Computed values

| Formula | Space group | System | Method | Remark | Result |
|---|---|---|---|---|---|
| Bi$_4$Ge$_3$O$_{12}$(100)/Zr$_3$GeO$_8$(001) heterostructure | - | - | r2SCAN+rVV10 with HSE06 band edges | - | VBO (Bi$_4$Ge$_3$O$_{12}$ relative to Zr$_3$GeO$_8$) 0.53 eV |
| BaBePH | P3m1 | - | MACE-MPA-0 (machine-learned potential) | - | V/N 18 Å³ per atom |
| CaCu$_2$SiO$_4$ | I$\bar{4}$2m | - | PBEsol+U+D4 | doubtful: it relaxed to a cell whose proportions differ from the given one's by over 8% | C13 106.3 GPa; C33 94.17 GPa; C44 49.38 GPa; Poisson's ratio (Voigt–Reuss–Hill average) 0.375; isotropic aggregate V$_P$ 5.691 km/s; transverse wave speed c$_T$ in a polycrystalline solid 2.542 km/s |
| CaYAgSe$_3$ | C2/m | - | r²SCAN | - | energy separation between the two highest valence bands 0.50 eV |
| CrH$_{16}$C$_8$O$_2$Br$_2$ | P$\bar{1}$ | - | r2SCAN+rVV10 | - | a-axis hole effective mass 2.7 m_e |
| TbRu2Ge2 | I4/mmm, #139 | (001) slab | RPA, on RPBE's structures | - | H adsorption energy (RPA) 0.17 eV |
| K$_4$Sb$_3$ | Cmcm | - | r2SCAN+rVV10 | - | V/N 39 Å³ per atom |
| ScNbMo14 | Cmmm | - | r²SCAN | - | mean Sc Bader volume 9.7 Å³; mean Nb Bader volume 15.0 Å³; mean Mo Bader volume 16.5 Å³ |
| GaSb/In$_{0.6875}$Al$_{0.3125}$As$_{0.375}$Sb$_{0.625}$ heterostructure on a (001) GaSb substrate | - | - | HSE06+SOC | - | CBO (In$_{0.6875}$Al$_{0.3125}$As$_{0.375}$Sb$_{0.625}$ relative to GaSb) -0.182 eV; VBO (GaSb relative to In$_{0.6875}$Al$_{0.3125}$As$_{0.375}$Sb$_{0.625}$) 0.193 eV; calculated E$_g$(GaSb) 0.589 eV; calculated E$_g$(In$_{0.6875}$Al$_{0.3125}$As$_{0.375}$Sb$_{0.625}$) 0.600 eV |
| AlSnS$_2$ | R$\bar{3}$m | neutral C$_{i}$, 28 atoms/cell | PBEsol | - | electronic DOS in a window of about ±0.4 eV centered on the Fermi energy 0.132 states/eV per atom |
| Ti$_8$CN$_7$ | Fm$\bar{3}$m | - | r²SCAN | - | superconducting energy gap 1.1 meV; superconducting gap spread 39 %; λ$_L$ 42 nm; ξ 66 nm; electronic specific heat coefficient γ including electron-phonon enhancement 24 mJ/(K² mol of formula units); DOS at E$_F$ summed over both spin channels 0.38 per eV per atom |
| Fe$_2$BeSi | I4/mmm | neutral V$_{Be}$, Be-rich | r²SCAN | - | unrelaxed formation energy E$_f$ 1.34 eV; total magnetic moment change ΔM 0.0 μB |
| Ba$_3$AuIn$_2$ | C2/c | - | r²SCAN | - | N_5d(E$_F$) of Ba in states/(eV·Ba atom) 0.58; N_5d(E$_F$) of Au in states/(eV·Au atom) 0.049; N_5s(E$_F$) of In in states/(eV·In atom) 0.017; N_5p(E$_F$) of In in states/(eV·In atom) 0.83 |
| Mg$_5$Au$_4$Zn | P4/mmm | - | r²SCAN | - | N_5d(E$_F$) of Au in states/(eV·Au atom) 0.043; N_3d(E$_F$) of Zn in states/(eV·Zn atom) 0.004 |
| Sn2VI6 | C2/m | - | r2SCAN+U+rVV10 | - | enthalpy of formation -0.6 eV per atom |
| NbMoSi$_2$C$_4$ | P3m1 | under 4 GPa | HSE06 | - | lowest Γ-point phonon frequency excluding acoustic modes (imaginary reported as negative) 76.35 cm⁻¹ |
| sodium zinc orthophosphate (NaZnPO$_4$) | P2$_1$/c | V$_{Na}$ | r2SCAN with HSE06 band edges | further charges may be stable | E(-1/0) - E$_{VBM}$ 1.79 eV; E$_{CBM}$ - E(-1/0) 4.08 eV |
| ScZr$_2$Ru | P4mm | - | r²SCAN | - | electric field gradient V$_{zz}$ at Sc 0.24 ×10²¹ V/m²; Sc-site field-gradient asymmetry parameter 0.00; unsigned quadrupole coupling constant (QCC) of Sc 1.29 MHz; highest NQR transition frequency for Sc 0.276 MHz; electric field gradient V$_{zz}$ at Ru 2.64 ×10²¹ V/m²; Ru-site field-gradient asymmetry parameter 0.00 |
| NaScBi$_2$O$_6$ | R3 | +3% biaxial strain parallel to (0001), zero out-of-plane strain | WC | - | calculated electronic band gap 0.6 eV |
| CaYCuSe3 | Cmcm | - | HSE06+SOC | - | intrinsic thermopower at 900 K -203 μV/K |
| Ag$_2$CdSe$_4$ | I4$_1$/a | - | PBEsol | - | lowest Γ-point phonon frequency excluding acoustic modes (imaginary reported as negative) 35.49 cm⁻¹ |
| Rb$_2$Rh$_3$Te$_6$ | C2/m | - | r²SCAN | - | intraband plasma energy at the r2SCAN level 1.60 eV; ρ(300 K) for 8 nm × 8 nm wire from r2SCAN 226.1 uOhm cm; r2SCAN electron-phonon resistivity at 77 K in the Ziman approximation 63.87 uOhm cm; Drude relaxation time at 300 K (r2SCAN) 6.5 fs; r2SCAN phonon-limited TCR at 300 K 0.343 % per K; resistivity anisotropy ρ$_{max}$/ρ$_{min}$ (r2SCAN) 27.00 |
| NdS$_2$(100)/AgCl(100) heterostructure | - | - | r2SCAN+rVV10 with HSE06 band edges | 4f levels left out | VBO (NdS$_2$ relative to AgCl) 0.641 eV; CBO (NdS$_2$ relative to AgCl) -0.702 eV |
| CaCoC2 | Amm2 | - | r²SCAN | - | calculated electronic band gap 0.0 eV |
| Ca$_3$Ag$_3$Al | C2/m | - | r²SCAN | - | electric field gradient V$_{zz}$ at Al 1.64 ×10²¹ V/m²; Al-site field-gradient asymmetry parameter 0.28; unsigned quadrupole coupling constant (QCC) of Al 5.83 MHz; highest NQR transition frequency for Al 1.72 MHz |
| Sr$_3$Cu$_2$RuO$_9$ | P$\bar{3}$m1 | - | r2SCAN+U | - | V/N 12 Å³ per atom |
| SbSAt | P2$_1$/m | - | PBEsol | doubtful | total (electronic + ionic) dielectric constant 38 |
| Ru$_2$ZnSi | Cmcm | - | r²SCAN | - | D(E$_F$) 0.41 per eV per atom |
| Bi$_2$ZnF$_{11}$ | Ibam | - | r²SCAN | - | resistivity–mean free path product along the worst axis 113 ×10⁻¹⁶ Ω m² |
| (100)-oriented La$_3$Ni surface | Pnma | terminated by 2 La over Ni | r²SCAN | - | directionally averaged tensile surface stress 0.8 N/m |
| Ca$_2$Rh$_3$Li | R$\bar{3}$m | - | r²SCAN | - | density 6.157 g/cm³; average distance from each atom to its closest neighbor 2.804 Å; length of lattice vector a 5.322 Å; c 13.05 Å; average distance from the Li site to its 6 nearest neighbors 2.664 Å |
| CsGeSbCl$_6$ | P312 | - | r²SCAN | - | V/N 36 Å³ per atom |